Calculated properties

Crystal & Space group & Theory & Remark & Total magnetic moment [μB per formula unit] \\
\hline
Co2Na7CsO6 & C2/m & PBE+U & - & 0.00 \\
Al2SrGe2 & Pnma & r²SCAN & - & 0.00 \\
Co2Fe2TiY & Imm2 & GGA-PBE & doubtful; another spin order may be lower & 4.72 \\
Pt2Ni5Nb & Pbam & r²SCAN & - & 2.02 \\
Sr2TiMoO6 & I4/m & r2SCANh & - & 0.00 \\
ZrUK2S4 & P2/m & r²SCAN & - & 0.00 \\
MoCo3TeO8 & P2_12_12 & r2SCAN+U+rVV10 & - & 0.00 \\
RuHfSr2O6 & C2/m & r2SCAN+rVV10 & another spin order may be lower & 2.0 \\
Ti7Fe4Co2 & C2/m & r²SCAN & doubtful; another spin order may be lower & 6.23 \\
Rh4Fe & I4/m & r²SCAN & - & 0.00 \\
Ca5SrBa6 & C2/m & r²SCAN & - & 0.00 \\
LiZnCl3 & R-3 & HSE & - & 0.00 \\
Nb2MgSi2 & P4/mbm & r²SCAN & - & 0.00 \\
GaSe2 & P-1 & r2SCAN+rVV10 & - & 0.00 \\
CoPrSi & P4/nmm & HSE & doubtful: the cells may be in different spin or electronic states, so their differences needn't come from the stated change; other calculations of this phase find no net moment & 2.41 \\
Co6ScLuB4 & P6/mmm & r²SCAN & - & 0.52 \\
SnHgCu2Se3S & Cm & r2SCANh & - & 0.00 \\
Co5Fe3 & Pmm2 & revTPSS & another spin order may be lower & 17.09 \\
GaNiTa & F-43m & r²SCAN & - & 0.00 \\
CrPdAgO4 & P4_122 & r2SCAN+U & - & 0.00 \\
L12 Pd3Fe & - & WC & - & 4.30 \\
Al4ScCa & R-3m & r²SCAN & - & 0.00 \\
Mn2CaGe2 & I4/mmm & GGA-PBEsol & - & 0.00 \\
Ni2Li3N2 & Pmm2 & r²SCAN & - & 0.05 \\